Calculated properties

crystal, space group, functional, remark, result
skutterudite LaRu4P12, -, r²SCAN, -, conventional cell volume 528.4 Å³; number of formula units Z 2
CuPt-ordered Ga0.5Al0.5As, -, SevenNet-0 (machine-learned potential), -, volume of the unit cell (hexagonal axes) 283.7 Å³; number of atoms in the cell 12; volume per atom 23.64 Å³
delta′-NbN, P63/mmc, GGA-PBEsol, -, cell volume (Z = 2) 41.69 Å³
NbCoAl, Amm2, r²SCAN, -, cell volume (Z = 8) 337.2 Å³
Ca2LaGaS5, Cmc21, r²SCAN, -, unit cell volume 815.0 Å³; number of formula units Z 4
ordered PbSi0.25Ge0.75, P3m1, GGA-PBEsol, -, conventional cell volume 247.9 Å³; number of atoms in the cell 8
In2Al3As4Sb, R3m, SevenNet-l3i5 (machine-learned potential), -, conventional cell volume (hexagonal axes) 822.8 Å³; number of formula units Z 3; volume per atom 27.43 Å³
Zr4CSe5, C2/m, r²SCAN, -, volume of the unit cell (Z = 2) 430.4 Å³; volume per atom 21.52 Å³
ordered BaMg0.5Cd0.5, P4/mmm, r²SCAN, -, volume of the unit cell 159.2 Å³; number of atoms in the cell 4
Fe5Ge, P-3m1, SCAN, doubtful, unit cell volume (6 atoms) 70.72 Å³; volume per atom 11.79 Å³
Y2Hf2Rh3, R-3m, r²SCAN, -, conventional cell volume (hexagonal axes) 443.6 Å³; number of formula units Z 3
Sc5HfRh4, P4/mmm, r²SCAN, -, conventional cell volume (Z = 1) 178.5 Å³; volume per atom 17.85 Å³
SnPb5Si2, P3m1, PET-OMat-S (machine-learned potential), -, unit-cell volume (8 atoms) 288.1 Å³
AlScTa2O8, I-4, MACE-MPA-0 (machine-learned potential), -, cell volume V 252.3 Å³; number of formula units Z 2
Sc2CI, P63/mmc, r²SCAN, -, volume of the unit cell 151.0 Å³; number of formula units Z 2; volume per atom 18.87 Å³
MnO, Cmc21, HSE, doubtful: it relaxed to a cell whose proportions differ from the given one's by over 8%, cell volume V 105.5 Å³; number of formula units Z 4
TaB, Cmcm, CHGNet 0.3.0 (machine-learned potential), -, unit-cell volume (8 atoms) 91.08 Å³; volume per atom 11.39 Å³
hexagonal YH3O3, -, GGA-PBEsol, -, unit cell volume (14 atoms) 117.1 Å³; volume per atom 8.364 Å³
KCaCO3F, P-6m2, GGA-PBE, -, cell volume 103.3 Å³; number of atoms in the cell 7; volume per atom 14.76 Å³
ordered Ta0.5Nb0.5N, Pmm2, LDA, -, conventional cell volume 42.01 Å³; number of atoms in the cell 4
CdZnTe2, P3m1, SevenNet-0 (machine-learned potential), -, cell volume 262.7 Å³; number of formula units Z 2; volume per atom 32.83 Å³
Zr2HfPdSi4, Pm, r²SCAN, -, unit-cell volume 137.5 Å³; number of atoms in the cell 8
CoNiInSb, P21, MACE-MPA-0 (machine-learned potential), -, unit cell volume (8 atoms) 129.5 Å³
Ga2Ge3N4, P1, r²SCAN, -, unit cell volume (72 atoms) 995.8 Å³
HfNb2, Cmcm, r²SCAN, -, unit cell volume 232.3 Å³; number of atoms in the cell 12
DyTaN2, Pnma, r²SCAN, -, volume of the unit cell (Z = 4) 199.8 Å³; volume per atom 12.49 Å³
Fe8CoNi3, C2/m, SevenNet-l3i5 (machine-learned potential), -, cell volume V 279.7 Å³; number of atoms in the cell 24; volume per atom 11.65 Å³
ScHfGa6, P4/mmm, SOGGA, -, unit cell volume 130.6 Å³; number of atoms in the cell 8
tetragonal CaTiO3, -, r²SCAN, -, unit-cell volume 223.4 Å³; number of atoms in the cell 20
MgTl2SiTeSe3, Cm, r²SCAN, -, unit cell volume (16 atoms) 459.7 Å³
Pb3P2O8, C2, PET-OMat-S (machine-learned potential), -, unit cell volume 398.7 Å³; number of formula units Z 2
Al3P2Sb, P3m1, PET-OMat-S (machine-learned potential), -, unit-cell volume 142.0 Å³; number of atoms in the cell 6